Calculated properties

Compound & Space group & System & Functional & Remark & Result \\
\hline
Ni6Al5Pb & Cmmm & - & MACE-MPA-0 (machine-learned potential) & - & cell volume per atom 13.0 Å³ per atom \\
15R-carborundum & - & at p = 10 GPa & r2SCAN & - & volume change -3.981 % \\
BaFeO$_{6}$S & P312 & - & PET-OMat-S+D3(BJ) (machine-learned potential) & - & cell volume per atom 13.2 Å³ per atom \\
As$_{2}$Se$_{3}$ (diarsenic triselenide) & Ia$\bar{3}$ & - & r2SCAN+rVV10 & - & net magnetic moment μ 0.00 μ_B/atom \\
AmFeKO$_{6}$Sr & F$\bar{4}$3m & - & HSE06 & - & computed energy gap 1.62 eV \\
Ag$_{2}$Al$_{3}$NiScZr$_{2}$ & Amm2 & - & r2SCAN & - & cell volume per atom 17.8 Å³ per atom \\
Ag$_{3}$NbS$_{4}$ (silver niobium sulfide) & P$\bar{4}$3m & $\mathrm{Cl_{S}}$ & r2SCAN+rVV10 with HSE06 band edges & - & trap level E$_{t}$ − E$_{v}$ (0/+1) 1.38 eV; trap depth E$_{c}$ − E$_{t}$ (0/+1) 1.18 eV; trap level E$_{t}$ − E$_{v}$ (-1/0) 1.61 eV; trap depth E$_{c}$ − E$_{t}$ (-1/0) 0.94 eV \\
Co$_{81}$B$_{10}$Mo$_{9}$ glass & - & - & r2SCAN & a learned potential made the glass & constant-volume specific heat (harmonic approximation, 500 K) 0.416 kJ/(kg K); constant-volume specific heat (harmonic approximation, 600 K) 0.421 kJ/(kg K) \\
C$_{13}$H$_{13}$NO$_{2}$S & P2$_{1}$ & - & HSE06 & - & computed direct band gap 3.29 eV; computed E$_{g}$ (with SOC) 3.29 eV \\
Cd$_{2}$GaBiO$_{6}$ (cadmium gallium bismuth oxide) & R3 & - & HSE06 & - & computed energy gap 1.48 eV \\
TiFe3 & Cmcm & - & r2SCAN & - & net magnetic moment μ 1.38 μ_B/atom \\
YPd3Cu8 & P3m1 & - & r2SCAN & - & Y 4d partial density of states at the Fermi level per eV per Y atom 0.61; Pd 4d partial density of states at the Fermi level per eV per Pd atom 0.28; Cu 3d partial density of states at the Fermi level per eV per Cu atom 0.11 \\
ZrInSn intermetallic & Cmcm & neutral $\mathrm{v_{In}}$, 36-site supercell & r2SCAN & - & average nearest-neighbor outward relaxation at the defect site -0.091 Å; largest displacement of a host atom 0.430 Å \\
MnSn$_{2}$F$_{6}$ (manganese tin fluoride) & P$\bar{3}$m1 & - & r2SCAN+U+rVV10 & - & cell volume per atom 15.1 Å³ per atom \\
La$_{2}$CoS (lanthanum cobalt sulfide) & Cmcm & - & r2SCAN + SOC & - & Co orbital magnetic moment (spin quantization axis along a) 0.066 μ_B; Co orbital moment for magnetization along the c axis 0.068 μ_B \\
AlTaMoO$_{6}$ (aluminum tantalum molybdenum oxide) & Cmmm & - & r2SCAN+rVV10 & - & largest atomic magnetic moment 0.46 μ_B; saturation magnetization 0.00 T; energy by which FM order is favored over the best competing order -7 meV per magnetic atom \\
Pt$_{4}$Cu$_{3}$Al intermetallic & I4/mmm & (114)-oriented surface & the study of adsorption in HSE06 (starting from r2SCAN's structures) & - & adsorption energy E$_{ads}$ of S at the HSE06 level -1.244 eV \\
HfFe$_{4}$Pt intermetallic & F$\bar{4}$3m & - & MS-B86bl & - & electronic density of states near the Fermi level (within about 0.4 eV) 0.808 states/eV per atom; DOS spin polarization near E$_{F}$ -38.14 %; largest local spin magnetic moment μ$_{spin}$ 2.418 μ_B \\
Ni$_{2}$O$_{5}$P & Fddd & neutral $\mathrm{v_{Ni}}$, 32-site supercell & r2SCAN & - & electronic density of states near the Fermi level (within about 0.4 eV) 0.284 states/eV per atom; total magnetic moment per cell 0.027 μ_B; largest local spin magnetic moment μ$_{spin}$ 1.660 μ_B \\
ordered ZnSe$_{0.875}$S$_{0.125}$ & F$\bar{4}$3m & CB electrons & r2SCAN + SOC & - & thermoelectric power at 900 K and a carrier density of 1e+18 cm⁻³ -388 μV K⁻¹; thermoelectric power at 900 K and a carrier density of 1e+19 cm⁻³ -201 μV K⁻¹; thermoelectric power at 900 K and a carrier density of 1e+20 cm⁻³ -70 μV K⁻¹ \\
PRuSe & P2$_{1}$/c & - & HSE06 + SOC & - & ratio of electrical conductivity to relaxation time at 600 K without doping 0.0023 ×10¹⁸ per Ω m s; ratio of electrical conductivity to relaxation time at 900 K without doping 0.058 ×10¹⁸ per Ω m s \\
ordered Hf$_{0.7}$Zr$_{0.3}$ & Immm & - & r2SCAN & - & mean Bader basin volume V$_{Bader}$ of Hf 23.1 Å^3; mean Bader basin volume V$_{Bader}$ of Zr 21.1 Å^3 \\
Ni3Cu & R-3m & - & r2SCAN & - & reflectance at 450 nm 58 %; reflectance at 550 nm 64 %; reflectance at 633 nm 68 %; reflectance at 650 nm 69 % \\
α-magnesium pyrovanadate & - & mobile holes (h⁺) & HSE06 + SOC & The holes are so heavy that they may hop rather than move in bands, which the calculation assumes & thermoelectric power at 300 K and a carrier density of 1e+18 cm⁻³ 698 μV K⁻¹; thermoelectric power at 300 K and a carrier density of 1e+19 cm⁻³ 500 μV K⁻¹; thermoelectric power at 300 K and a carrier density of 1e+20 cm⁻³ 303 μV K⁻¹; thermoelectric power at 300 K and a carrier density of 1e+21 cm⁻³ 120 μV K⁻¹ \\